Hg3ZrSe2Br6 [P-3m1] / r²SCAN+rVV10 / centre of gravity of the occupied Br 4p states with respect to the top of the valence band: -1.64 eV
KPbRhBr6 [No. 163] / r²SCAN+rVV10 / centre of gravity of the occupied Rh 4d states with respect to the top of the valence band: -2.13 eV / 4p-projected electron count per Br site in the occupied bands: 5.4 / centre of gravity of the occupied Br 4p states with respect to the top of the valence band: -2.19 eV
TbAgTe2 [P-421m] / r²SCAN+rVV10 / centre of gravity of the occupied Te 5p states with respect to the top of the valence band: -2.55 eV
CsCeTeS [P-6m2] / r²SCAN+rVV10 / centre of gravity of the occupied Te 5s states with respect to the top of the valence band: -10.55 eV / 5p-projected electron count per Te site in the occupied bands: 4.7 / centre of gravity of the occupied Te 5p states with respect to the top of the valence band: -1.97 eV / 3p-projected electron count per S site in the occupied bands: 4.9 / centre of gravity of the occupied S 3p states with respect to the top of the valence band: -3.01 eV